{"formula": "Cs₂ReO₃Cl₃", "sg": "Pnma", "case": "(100) face, Cs termination above O, from the bulk band edges", "xc": "r²SCAN+rVV10", "surface electron affinity [eV]": 3.63}
{"formula": "MgZn₂SSe₂", "sg": "P3m1", "case": "(112̄0) face, 4.0 Å slab", "xc": "PBEsol", "surface electron affinity [eV]": 3.38}
{"formula": "CsSbSe₂", "sg": "P2₁/c", "case": "(110) face, CsSe termination above SbSe, from the bulk band edges", "xc": "HSE06", "surface electron affinity [eV]": 2.62}
{"formula": "HgO", "sg": "P3221", "case": "(20-21) surface, ending in O over half a plane of Hg and Hg, from the bulk band edges", "xc": "r²SCAN+rVV10", "surface electron affinity [eV]": 4.82}
{"formula": "InGa3Al2P6", "sg": "C2", "case": "(100) surface, 5.9 Å film", "xc": "N12-SX", "surface electron affinity [eV]": 4.76}
{"formula": "ScSb₃Se₄Te₂", "case": "nanosheet, uniaxial strain εyy = +3%, y in-plane and ⊥ shortest lattice vector", "xc": "LDA", "remark": "doubtful", "electron affinity [eV]": 5.02}
{"formula": "cobalt scandium tin oxide Co₂ScSnO₆", "sg": "R3", "case": "(112̄0) face, O termination above 2 O, from the bulk band edges", "xc": "r²SCAN+U", "surface electron affinity [eV]": 4.19}
{"formula": "lanthanum gadolinium oxide La₃Gd₅O₁₂", "sg": "I2₁2₁2₁", "case": "(011) face, O termination above GdO₂ and 2 La, from the bulk band edges", "xc": "HSE06", "surface electron affinity [eV]": 0.08}
{"formula": "strontium calcium copper oxide Sr₃CaCu₄O₈", "sg": "Pmmm", "case": "(010) face, Cu₄O₄ termination above Sr₃CaO₄, from the bulk band edges", "xc": "HSE06", "surface electron affinity [eV]": 4.08}
{"formula": "CaScO(BO₃)", "sg": "Pnma", "case": "(210) face, 3 O termination above OB, from the bulk band edges", "xc": "r2SCAN", "surface electron affinity [eV]": 1.23}
{"formula": "ordered Sr₀.₅Ca₀.₅Te₂", "sg": "P4/nbm", "case": "(100) face, 13.7 Å slab", "xc": "sX-LDA", "surface electron affinity [eV]": 3.99}
{"formula": "neodymium copper tungsten oxide NdCuW₂O₈", "sg": "P1̄", "case": "(1̄11) face, O termination above O, from the bulk band edges", "xc": "r2SCAN", "remark": "4f levels left out", "surface electron affinity [eV]": 4.36}
{"formula": "iron silicide FeSi₆₄", "sg": "P4̄3m", "case": "(110) face, 16 Si termination above FeSi₁₆, from the bulk band edges", "xc": "HSE06", "surface electron affinity [eV]": 4.44}
{"formula": "ordered Sn₀.₅Ge₀.₅Te", "sg": "Fdd2", "case": "(100) face, 19.4 Å slab", "xc": "LDA", "surface electron affinity [eV]": 4.49}
{"formula": "MgCdSi₂As₄", "sg": "I4̄", "case": "(110) face, As termination above CdSi, from the bulk band edges", "xc": "r2SCAN", "surface electron affinity [eV]": 3.82}
{"formula": "zinc tungsten oxide ZnWO₄", "case": "slab cut parallel to the (001) plane, film thickness ca. 8 Å, Miller indices {101} in the underlying tetragonal lattice, Se substitution at the outermost O positions", "xc": "HSE12", "electron affinity [eV]": 5.55}
{"formula": "Cs₃PuO₄(OH)₂·3H₂O", "sg": "C2/c", "case": "(111̄) face, H termination above 2 Cs, from the bulk band edges", "xc": "HSE06", "surface electron affinity [eV]": 1.96}
{"formula": "silver gallium aluminum selenide Ag₃Ga₂AlSe₆", "sg": "I4̄", "case": "(110) face, 3 Se termination above Ag₃Ga₃, from the bulk band edges", "xc": "r2SCAN", "surface electron affinity [eV]": 4.63}
{"formula": "magnesium cadmium telluride MgCd₂Te₃", "sg": "Cc", "case": "(101) face, MgCd₂Te₃ termination above MgCd₂Te₃, from the bulk band edges", "xc": "HSE06", "surface electron affinity [eV]": 3.84}
{"formula": "indium vanadium fluoride InVF₄", "sg": "C2/c", "case": "(311̄) face, F termination above F and F, from the bulk band edges", "xc": "r²SCAN+U", "surface electron affinity [eV]": 4.08}
{"formula": "Al₂Ge₂O₇", "sg": "P2₁/c", "case": "(100) face, O termination above Al, from the bulk band edges", "xc": "r2SCAN", "surface electron affinity [eV]": 4.72}
{"formula": "VF3", "sg": "C2/c", "case": "(100) surface, ending in half a plane of F over F and V, from the bulk band edges", "xc": "HSE06", "surface electron affinity [eV]": 5.11}
{"formula": "scheelite-type BaMoO4", "sg": "I41/a", "case": "(110) surface, ending in O over O, from the bulk band edges", "xc": "r2SCAN", "surface electron affinity [eV]": 2.94}
{"formula": "HgZn₂S₂Se", "sg": "P3m1", "case": "(112̄0) face, 7.9 Å slab", "xc": "r2SCAN", "surface electron affinity [eV]": 4.21}